First-principles data

MgZn5S3Se3 (No. 156) by r²SCAN-L -> unit-cell volume (12 atoms) 261.1 Å³
CdHgZn2Se3Te (P1) by r²SCAN -> unit cell volume 217.1 Å³, number of formula units Z 1
MoBO3 (No. 167) by r²SCANh -> conventional cell volume (hexagonal axes, 30 atoms) 299.1 Å³, volume per atom 9.970 Å³
ZnGaAlS4 (No. 82) by DFT-LDA -> unit cell volume (14 atoms) 276.3 Å³
InGa2Al2P5 (C2221) by r²SCAN -> unit cell volume (40 atoms) 852.4 Å³, volume per atom 21.31 Å³
Ba2ZnO2Cl2 (No. 12) by SevenNet-l3i5 (machine-learned potential) -> volume of the unit cell 344.9 Å³, number of formula units Z 2, volume per atom 24.64 Å³
Cu12SbO4(PO4)3 (No. 156) by r²SCANh -> cell volume V 377.6 Å³, number of formula units Z 1, volume per atom 11.80 Å³
SiCO4 (No. 13) by r²SCAN+rVV10 -> cell volume (Z = 8) 669.6 Å³
Bi2S2Se (No. 71) by r²SCAN -> conventional cell volume (Z = 2) 301.6 Å³
OsAl3 (No. 194) by r²SCAN -> unit cell volume (Z = 2) 123.2 Å³
Zn4S2TeSe (No. 115) by GGA-PBEsol -> cell volume V (16 atoms) 352.9 Å³
Na2LaRuO6 (Fm-3m) by MACE-MPA-0 (machine-learned potential) -> volume of the unit cell 610.0 Å³, number of atoms in the cell 40
Sr2Te5Cl2 (No. 115) by rev-vdW-DF2 -> unit-cell volume (9 atoms) 291.5 Å³
Ti8CN4 (R-3m) by r²SCAN -> conventional cell volume (hexagonal axes, Z = 3) 454.7 Å³
BeZn4S5 (No. 119) by SOGGA -> unit-cell volume (20 atoms) 359.8 Å³
Cs2LiRhCl6 (No. 225) by r²SCAN+rVV10 -> cell volume V (Z = 4) 1000 Å³